Simulation summary

[r2SCAN+rVV10] Te₄₀Se₃₈Sb₂₂ glass (remark: a learned potential made the glass; its conductivities tend to be high): glass-limit thermal conductivity at room temperature from Cahill's formula = 0.25 W/(m K), high-temperature limit of the Cahill-Pohl minimum thermal conductivity = 0.25 W/(m K), longitudinal sound speed c_L = 2.21 km/s, shear wave speed = 1.19 km/s
[r2SCAN+rVV10] S₄₃Se₃₈Sb₁₉ glass (remark: a learned potential made the glass; its conductivities tend to be high): glass-limit thermal conductivity at room temperature from Cahill's formula = 0.27 W/(m K), high-temperature limit of the Cahill-Pohl minimum thermal conductivity = 0.28 W/(m K), longitudinal sound speed c_L = 2.26 km/s, shear wave speed = 1.21 km/s
[r2SCAN+rVV10] amorphous Sb20Te80 (remark: a learned potential made the glass; its conductivities tend to be high): glass-limit thermal conductivity at room temperature from Cahill's formula = 0.23 W/(m K), high-temperature limit of the Cahill-Pohl minimum thermal conductivity = 0.23 W/(m K), longitudinal sound speed c_L = 2.19 km/s, shear wave speed = 1.13 km/s
[r2SCAN+rVV10] As₄₅Se₃₅S₂₀ glass (remark: a learned potential made the glass; its conductivities tend to be high): glass-limit thermal conductivity at room temperature from Cahill's formula = 0.28 W/(m K), high-temperature limit of the Cahill-Pohl minimum thermal conductivity = 0.29 W/(m K), longitudinal sound speed c_L = 2.31 km/s, shear wave speed = 1.24 km/s
[r2SCAN+rVV10] B₈₀N₂₀ glass (ρ = 2.949 g/cm³) (remark: a learned potential made the glass; the glass is under strong stress): glass-limit thermal conductivity at room temperature from Cahill's formula = 1.9 W/(m K), high-temperature limit of the Cahill-Pohl minimum thermal conductivity = 5.1 W/(m K), longitudinal sound speed c_L = 14.3 km/s, shear wave speed = 8.68 km/s
[r2SCAN+rVV10] Al₂O₃–HfO₂ glass (33.3 mol% Al₂O₃, 66.7 mol% HfO₂) (remark: a learned potential made the glass): glass-limit thermal conductivity at room temperature from Cahill's formula = 1.1 W/(m K), high-temperature limit of the Cahill-Pohl minimum thermal conductivity = 1.3 W/(m K), longitudinal sound speed c_L = 5.72 km/s, shear wave speed = 3.04 km/s
[r2SCAN+rVV10] amorphous Ge38In12Te50 (remark: a learned potential made the glass; its conductivities tend to be high): glass-limit thermal conductivity at room temperature from Cahill's formula = 0.31 W/(m K), high-temperature limit of the Cahill-Pohl minimum thermal conductivity = 0.31 W/(m K), longitudinal sound speed c_L = 2.64 km/s, shear wave speed = 1.47 km/s
[r2SCAN+rVV10] amorphous Si68B17La15 oxynitride with 60% N (remark: a learned potential made the glass): glass-limit thermal conductivity at room temperature from Cahill's formula = 1.2 W/(m K), high-temperature limit of the Cahill-Pohl minimum thermal conductivity = 1.5 W/(m K), longitudinal sound speed c_L = 6.91 km/s, shear wave speed = 3.82 km/s
[r2SCAN+rVV10] Se₅₂As₃₉Ge₉ glass (remark: a learned potential made the glass; its conductivities tend to be high): glass-limit thermal conductivity at room temperature from Cahill's formula = 0.28 W/(m K), high-temperature limit of the Cahill-Pohl minimum thermal conductivity = 0.28 W/(m K), longitudinal sound speed c_L = 2.30 km/s, shear wave speed = 1.23 km/s
[r2SCAN+rVV10] H₂₄Si₇₆ glass (ρ = 2.240 g/cm³) (remark: a learned potential made the glass): glass-limit thermal conductivity at room temperature from Cahill's formula = 1.1 W/(m K), high-temperature limit of the Cahill-Pohl minimum thermal conductivity = 1.3 W/(m K), longitudinal sound speed c_L = 7.15 km/s, shear wave speed = 3.98 km/s
[r2SCAN+rVV10] Se₄₇Sb₄₀S₁₃ glass (remark: a learned potential made the glass; its conductivities tend to be high): glass-limit thermal conductivity at room temperature from Cahill's formula = 0.27 W/(m K), high-temperature limit of the Cahill-Pohl minimum thermal conductivity = 0.28 W/(m K), longitudinal sound speed c_L = 2.31 km/s, shear wave speed = 1.24 km/s
[r2SCAN+rVV10] ZrO₂–TiO₂–La₂O₃ glass (52.1 mol% ZrO₂, 43.8 mol% TiO₂, 4.2 mol% La₂O₃) (remark: a learned potential made the glass): glass-limit thermal conductivity at room temperature from Cahill's formula = 1.1 W/(m K), high-temperature limit of the Cahill-Pohl minimum thermal conductivity = 1.3 W/(m K), longitudinal sound speed c_L = 5.98 km/s, shear wave speed = 3.08 km/s
[r2SCAN+rVV10] amorphous Al59Si22La19 oxide (remark: a learned potential made the glass): glass-limit thermal conductivity at room temperature from Cahill's formula = 1.1 W/(m K), high-temperature limit of the Cahill-Pohl minimum thermal conductivity = 1.2 W/(m K), longitudinal sound speed c_L = 5.82 km/s, shear wave speed = 3.15 km/s
[r2SCAN+rVV10] SnO₂–SiO₂–Al₂O₃ glass (60.2 mol% SnO₂, 32.3 mol% SiO₂, 7.5 mol% Al₂O₃) (remark: a learned potential made the glass): glass-limit thermal conductivity at room temperature from Cahill's formula = 1.0 W/(m K), high-temperature limit of the Cahill-Pohl minimum thermal conductivity = 1.1 W/(m K), longitudinal sound speed c_L = 5.31 km/s, shear wave speed = 2.91 km/s
[r2SCAN+rVV10] Ge₃₂Se₂₈Te₂₅Sb₁₅ glass (remark: a learned potential made the glass; its conductivities tend to be high): glass-limit thermal conductivity at room temperature from Cahill's formula = 0.30 W/(m K), high-temperature limit of the Cahill-Pohl minimum thermal conductivity = 0.31 W/(m K), longitudinal sound speed c_L = 2.51 km/s, shear wave speed = 1.40 km/s
[r2SCAN+rVV10] La₂O₃–SrO glass (40.8 mol% La₂O₃, 59.2 mol% SrO) (remark: a learned potential made the glass): glass-limit thermal conductivity at room temperature from Cahill's formula = 0.61 W/(m K), high-temperature limit of the Cahill-Pohl minimum thermal conductivity = 0.64 W/(m K), longitudinal sound speed c_L = 4.07 km/s, shear wave speed = 2.01 km/s
[r2SCAN+rVV10] amorphous Si82Al18 oxynitride with 67% N (remark: a learned potential made the glass): glass-limit thermal conductivity at room temperature from Cahill's formula = 1.5 W/(m K), high-temperature limit of the Cahill-Pohl minimum thermal conductivity = 2.2 W/(m K), longitudinal sound speed c_L = 9.26 km/s, shear wave speed = 5.34 km/s
[r2SCAN+rVV10] SnO₂-ZrO₂ glass (molar ratio 71:29) (remark: a learned potential made the glass): glass-limit thermal conductivity at room temperature from Cahill's formula = 1.0 W/(m K), high-temperature limit of the Cahill-Pohl minimum thermal conductivity = 1.1 W/(m K), longitudinal sound speed c_L = 5.49 km/s, shear wave speed = 2.85 km/s
[r2SCAN+rVV10] Al₀.₃₈Si₀.₃₁B₀.₁₆Mg₀.₁₅O₀.₉₆N₀.₄₁ glass (remark: a learned potential made the glass): glass-limit thermal conductivity at room temperature from Cahill's formula = 1.4 W/(m K), high-temperature limit of the Cahill-Pohl minimum thermal conductivity = 1.8 W/(m K), longitudinal sound speed c_L = 7.70 km/s, shear wave speed = 4.34 km/s
[r2SCAN+rVV10] Si₀.₉N₀.₁ glass (ρ = 2.432 g/cm³) (remark: a learned potential made the glass): glass-limit thermal conductivity at room temperature from Cahill's formula = 1.1 W/(m K), high-temperature limit of the Cahill-Pohl minimum thermal conductivity = 1.4 W/(m K), longitudinal sound speed c_L = 7.86 km/s, shear wave speed = 4.50 km/s
[r2SCAN+rVV10] In₂O₃-SnO₂-ZnO glass (38.6 mol% ZnO and 20.5 mol% In₂O₃, balance SnO₂) (remark: a learned potential made the glass): glass-limit thermal conductivity at room temperature from Cahill's formula = 0.93 W/(m K), high-temperature limit of the Cahill-Pohl minimum thermal conductivity = 1.0 W/(m K), longitudinal sound speed c_L = 5.03 km/s, shear wave speed = 2.55 km/s
[r2SCAN+rVV10] C glass (ρ = 3.4 g/cm³) (remark: a learned potential made the glass; the glass is under strong stress): glass-limit thermal conductivity at room temperature from Cahill's formula = 1.8 W/(m K), high-temperature limit of the Cahill-Pohl minimum thermal conductivity = 6.7 W/(m K), longitudinal sound speed c_L = 17.0 km/s, shear wave speed = 11.1 km/s
[r2SCAN+rVV10] HfO₂–SrO glass (67 mol% HfO₂, 33 mol% SrO) (remark: a learned potential made the glass): glass-limit thermal conductivity at room temperature from Cahill's formula = 0.78 W/(m K), high-temperature limit of the Cahill-Pohl minimum thermal conductivity = 0.85 W/(m K), longitudinal sound speed c_L = 4.35 km/s, shear wave speed = 2.30 km/s
[r2SCAN+rVV10] amorphous C48B26N26 at 2.574 g/cm³ (remark: a learned potential made the glass): glass-limit thermal conductivity at room temperature from Cahill's formula = 1.9 W/(m K), high-temperature limit of the Cahill-Pohl minimum thermal conductivity = 3.6 W/(m K), longitudinal sound speed c_L = 12.0 km/s, shear wave speed = 6.94 km/s
[r2SCAN+rVV10] Al₂O₃–SiO₂–La₂O₃ glass (54.6 mol% Al₂O₃, 31.9 mol% SiO₂, 13.4 mol% La₂O₃) (remark: a learned potential made the glass): glass-limit thermal conductivity at room temperature from Cahill's formula = 1.2 W/(m K), high-temperature limit of the Cahill-Pohl minimum thermal conductivity = 1.4 W/(m K), longitudinal sound speed c_L = 6.35 km/s, shear wave speed = 3.46 km/s
[r2SCAN+rVV10] amorphous Si95H5 at 2.243 g/cm³ (remark: a learned potential made the glass): glass-limit thermal conductivity at room temperature from Cahill's formula = 1.0 W/(m K), high-temperature limit of the Cahill-Pohl minimum thermal conductivity = 1.3 W/(m K), longitudinal sound speed c_L = 7.59 km/s, shear wave speed = 4.44 km/s
[r2SCAN+rVV10] ZnO–SnO₂–Al₂O₃–Ga₂O₃ glass (46.8 mol% ZnO, 36.3 mol% SnO₂, 11.1 mol% Al₂O₃, 5.8 mol% Ga₂O₃) (remark: a learned potential made the glass): glass-limit thermal conductivity at room temperature from Cahill's formula = 1.1 W/(m K), high-temperature limit of the Cahill-Pohl minimum thermal conductivity = 1.2 W/(m K), longitudinal sound speed c_L = 5.67 km/s, shear wave speed = 2.92 km/s
[r2SCAN+rVV10] La₀.₆₂Hf₀.₃₈O₀.₉₃N₀.₅ glass (remark: a learned potential made the glass): glass-limit thermal conductivity at room temperature from Cahill's formula = 0.69 W/(m K), high-temperature limit of the Cahill-Pohl minimum thermal conductivity = 0.74 W/(m K), longitudinal sound speed c_L = 4.24 km/s, shear wave speed = 2.20 km/s
[r2SCAN+rVV10] amorphous La75Mg25 oxynitride with 13% N (remark: a learned potential made the glass): glass-limit thermal conductivity at room temperature from Cahill's formula = 0.74 W/(m K), high-temperature limit of the Cahill-Pohl minimum thermal conductivity = 0.81 W/(m K), longitudinal sound speed c_L = 4.69 km/s, shear wave speed = 2.37 km/s
[r2SCAN+rVV10] B₃₉H₂₃N₂₇Si₁₁ glass (ρ = 2.801 g/cm³) (remark: a learned potential made the glass; the glass is under strong stress): glass-limit thermal conductivity at room temperature from Cahill's formula = 2.0 W/(m K), high-temperature limit of the Cahill-Pohl minimum thermal conductivity = 4.1 W/(m K), longitudinal sound speed c_L = 12.1 km/s, shear wave speed = 7.08 km/s
[r2SCAN+rVV10] amorphous Ge25As24Te51 (remark: a learned potential made the glass; its conductivities tend to be high): glass-limit thermal conductivity at room temperature from Cahill's formula = 0.27 W/(m K), high-temperature limit of the Cahill-Pohl minimum thermal conductivity = 0.28 W/(m K), longitudinal sound speed c_L = 2.40 km/s, shear wave speed = 1.30 km/s
[r2SCAN+rVV10] amorphous Al75Sr25 oxide (remark: a learned potential made the glass): glass-limit thermal conductivity at room temperature from Cahill's formula = 1.1 W/(m K), high-temperature limit of the Cahill-Pohl minimum thermal conductivity = 1.3 W/(m K), longitudinal sound speed c_L = 5.96 km/s, shear wave speed = 3.31 km/s